First-principles data

1. tetragonal Rh2CrSn [I4/mmm, tetragonal]: r2SCAN magnetic moment 0.00 μB/formula unit
2. tetragonal Ti2CoCu [I4/mmm, tetragonal]: PBEsol magnetic moment 0.4 μB/formula unit
3. orthorhombic Ga2GeO5 [Pnnm, orthorhombic]: r²SCAN+rVV10 magnetic moment 0.00 μB/formula unit
4. monoclinic IrSeSO8 [Cm, monoclinic]: r²SCAN+D3(BJ) (remark: another spin order may be lower) magnetic moment 1.00 μB/formula unit
5. rhombohedral Pd3Se8 [R-3, rhombohedral]: r2SCAN magnetic moment 0.00 μB/formula unit
6. orthorhombic MoCu3RuNi3 [Amm2, orthorhombic]: PBEsol (remark: another spin order may be lower) magnetic moment 1.05 μB/formula unit
7. tetragonal CaMgZr2N4 [I-4m2, tetragonal]: r2SCAN magnetic moment 0.00 μB/formula unit
8. tetragonal SrFeO2F [P4/mmm, tetragonal]: r²SCAN+U magnetic moment 0.00 μB/formula unit
9. tetragonal NiRhPd6 [P4/mmm, tetragonal]: r2SCAN magnetic moment 4.51 μB/formula unit
10. Al4Ge3O12 [P21212]: r2SCAN magnetic moment 0.00 μB/formula unit
11. orthorhombic Mg3MoN4 [Pmn21, orthorhombic]: HSE06 magnetic moment 0.00 μB/formula unit
12. rhombohedral Li3ZrN2 [R-3m, rhombohedral]: r2SCAN magnetic moment 0.00 μB/formula unit
13. tetragonal NbCo2Zn [P4/mmm, tetragonal]: r2SCAN magnetic moment 0.00 μB/formula unit
14. monoclinic Rb2TiCl4 [C2/c, monoclinic]: r²SCAN+U (remark: the magnetic order is undecided) magnetic moment 0.00 μB/formula unit
15. L10 TiRh: PBE magnetic moment 0.00 μB/formula unit
16. tetragonal Ti4NbN4 [I4/m, tetragonal]: PBEsol magnetic moment 0.00 μB/formula unit
17. tetragonal Ba2Nb2O5 [P4/mmm, tetragonal]: r2SCAN magnetic moment 0.00 μB/formula unit
18. orthorhombic ZrCo3Ge3 [Fmmm, orthorhombic]: r2SCAN magnetic moment 0.00 μB/formula unit
19. monoclinic Y2SnICl [P2/m, monoclinic]: r2SCAN magnetic moment 0.00 μB/formula unit
20. orthorhombic NbRh5 [Cmmm, orthorhombic]: r2SCAN magnetic moment 0.00 μB/formula unit
21. Tl3CoF6 [R-3m]: r²SCAN+U magnetic moment 0.00 μB/formula unit
22. Pt2InSn [P63/mmc]: r2SCAN magnetic moment 0.00 μB/formula unit
23. triclinic Fe2CoNiAs8 [P-1, triclinic]: r2SCAN magnetic moment 0.28 μB/formula unit
24. La2FeIrO6 [P21/c]: r²SCAN+U magnetic moment 0.00 μB/formula unit